| Crystal | Functional | Remark | Result |
|---|---|---|---|
| BL Sb2Te3 | r²SCAN+rVV10 | this method failed a lab check: work of separation | work of adhesion 0.323 J m-2 |
| HgI2 (001) [P42/nmc]/HfO2 (001) [P42/nmc] | r²SCAN+rVV10 | - | interfacial work of separation 0.198 J m-2; shortest distance across the interface 3.25 Å; interfacial dipole -0.204 eV |
| TiP2S6 (110) [Fdd2]/CaIn2P2 (0001) [P63/mmc] | r²SCAN+rVV10 | - | interfacial work of separation 0.863 J m-2; shortest distance across the interface 2.50 Å; interfacial dipole 0.777 eV |
| Hf3Ge2 (100) [P4/mbm]/HfSi2 (010) [Cmcm] | r²SCAN+rVV10 | - | interfacial work of separation 4.35 J m-2; shortest distance across the interface 2.48 Å; V_CPD -0.29 eV |
| PrMg2 (111) [Fd-3m]/CsAgO (100) [I4/m] | r²SCAN+rVV10 | this method failed a lab check: work of separation | interfacial work of separation 1.83 J m-2 |
| P63/mmc Ru(10-10) on Cmc21 MoP2(010) | r²SCAN+rVV10 | - | interfacial work of separation 3.66 J m-2; shortest distance across the interface 2.19 Å; V_CPD -0.0187 eV |
| K2S3 (010) [Cmc21]/CaO2 (001) [I4/mmm] | r²SCAN+rVV10 | - | interfacial work of separation 0.48 J m-2; shortest distance across the interface 2.71 Å; interfacial dipole -0.97 eV |
| KZnF3 (110) [Pm-3m]/SiGe (110) [F-43m] | r²SCAN+rVV10 | - | interfacial work of separation 1.51 J m-2; shortest distance across the interface 1.66 Å; interfacial dipole -0.207 eV |